Calculated properties

| compound | space group | system | method | remark | result |
|---|---|---|---|---|---|
| BaMnFeF7 | P2_1/c, monoclinic | - | r2SCAN+U | - | elastic tensor component C46 7.5 GPa |
| Sc3Ag4Si4 | Immm | - | DFT (r2SCAN) | - | elastic tensor component C44 60.5 GPa; elastic tensor component C55 39.1 GPa; elastic tensor component C66 52.4 GPa |
| NaTaTe2 | P6_3/mmc, hexagonal | (20-21) surface plane | DFT (r2SCAN) | perhaps lowered by a distortion | surface energy per unit area 0.35 J m⁻² |
| Mg2TaN3 | C2/m, monoclinic | V_Mg, site 2d at 0 0.5 0.5, in the growth that favours it most | r2SCAN with HSE06 band edges | - | defect formation energy with EF halfway between the VBM and CBM 2.96 eV |